Formula; Space group; System; Functional; Remark; Result
diamond cubic Si; -; complex formed by a substitutional indium atom and sodium at an interstitial site; r2SCAN meta-GGA; -; complex binding energy (isolated defects minus complex) for In_Si (q = -1) + Na_i (q = +1) -> (In_Si–Na_i) (q = 0) 0.66 eV
AlCrUO6; P-31c; -; r2SCAN+U; -; "computed direct band gap 1.24 eV; bandgap calculated with spin–orbit coupling (SOC) 1.09 eV"
LiTl2AgSe4; I-4; -; r2SCAN+rVV10; -; mean atomic volume 28 Å^3/atom
La3Ga4Al4; Immm; -; r2SCAN meta-GGA; -; "reflectance (λ = 450 nm) 54 %; reflectance (λ = 550 nm) 55 %; reflectance (λ = 633 nm) 56 %; reflectance (λ = 650 nm) 56 %"
BaLaMnNbO6; P1; -; r2SCAN+U and HSE06; -; "optical dielectric constant 4.57; ionic permittivity 27.5; refr. index 2.14; optical birefringence 0.032; reflectance R (hν < E_g) 0.132; high-frequency polarizability α_∞ 17.8 Å³ per formula unit"
Ca2CuFeO3Se; P4/nmm; -; HSE06 hybrid DFT; -; computed direct band gap 2.19 eV
SrCu2F8; C2/m; -; r2SCAN+rVV10; -; "energy above the hull (EAH) 108 meV per atom; cohesion energy 3.87 eV per atom; theoretical density 4.04 g/cm^3"
K3Tb2BiTe6; C2/m; -; r2SCAN+rVV10; 4f levels left out; "energy above the hull (EAH) 4 meV per atom; theoretical density 5.49 g/cm^3; formation enthalpy with spin-orbit coupling -1.318 eV per atom"
RbY(NH2)4; C2/c; -; r2SCAN shifted to the HSE06 gap; -; "RI at 589 nm (vibration direction 46° from a) 1.64; n (λ = 589 nm, E at 19° to c) 1.67; index of refraction along b at a wavelength of 589 nm 1.68"
Cd3Mg3S4Se2; C2/m; -; MACE-MPA-0+D3(BJ) (machine-learned potential); -; mean atomic volume 19 Å^3/atom
CoB; Pnma; +3% (010) biaxial strain, out-of-plane dimension fixed; PBEsol+DMFT; -; "long-time d-shell moment in the paramagnet (maximum over sites) 0.094 μ_B; largest instantaneous d-shell magnetic moment 1.425 μ_B; mass enhancement m*/m 1.326"
Ba6Si5N2; Pmmn; -; r2SCAN meta-GGA; -; "Ba 5d PDOS at E_F (states/eV/Ba atom) 0.24; Si 3p PDOS at E_F (states/eV/Si atom) 0.18; N 2p PDOS at E_F (states/eV/N atom) 0.063"
TiVMoIr; F-43m; -; PET-OMat-S (machine-learned potential); -; lowest ω_opt(Γ) (< 0 if imaginary) 182.1 1/cm
BaAg2SiTe2S2; C2; -; HSE06 hybrid DFT; -; "computed direct band gap 1.18 eV; bandgap calculated with spin–orbit coupling (SOC) 1.18 eV; computed E_g^dir (with SOC) 1.18 eV"
CuGaTeSe; I212121; free holes; HSE06 + SOC; -; "thermopower at 900 K for a doping level of 1e+18 cm⁻³ 626 μV K⁻¹; thermopower at 900 K for a doping level of 1e+19 cm⁻³ 432 μV K⁻¹; thermopower at 900 K for a doping level of 1e+20 cm⁻³ 247 μV K⁻¹; thermopower at 900 K for a doping level of 1e+21 cm⁻³ 113 μV K⁻¹"
Mg2Fe2Se5; P21/m; -; r2SCAN+rVV10; -; magnetization M 0.0 Bohr magnetons per atom
CsRbSnTeS2; C2/m; -; r2SCAN+rVV10; -; "elastic tensor component C44 1.8 GPa; elastic tensor component C55 14.5 GPa; elastic tensor component C66 3.4 GPa; elastic tensor component C15 7.6 GPa; elastic tensor component C25 0.5 GPa; elastic tensor component C35 -4.8 GPa"
NiPt4CuGa2; P4/mmm; -; r2SCAN meta-GGA; -; resistivity–mean free path product along the worst axis 23.7 ×10⁻¹⁶ Ω m²
HgB2SnO6; R-3; neutral B-on-Hg antisite, 40-atom cell, from the pure elements; MACE-MPA-0 (machine-learned potential); -; formation energy E_f -1.2 eV
SrCaSn2O6; Pmc21; -; r2SCAN meta-GGA; -; "max. thickness-shear k² 0.3 %; maximum e_31,f 0.21 C m⁻²; energy-harvesting figure of merit FOM_max 0.32 GPa"
LiSr4B3N6; Im-3m; -; HSE06 hybrid DFT; -; computed minimum direct energy gap 4.176 eV
Cu6TaNbTe8; P-4m2; -; r2SCAN meta-GGA; -; "theoretical density 6.57 g/cm^3; energy above the convex hull of competing phases 0 meV per atom; cohesion energy 3.84 eV per atom"
C14H20O8; C2; -; HSE06 hybrid DFT; -; "computed direct band gap 6.42 eV; bandgap calculated with spin–orbit coupling (SOC) 6.36 eV"
Zr2CoAl8; P4/mmm; neutral native zirconium interstitial, vs. pure elements, 33 atoms/cell; MS-PBEl; doubtful: it includes the strain energy of another functional's geometry; formation energy E_f 1.7 eV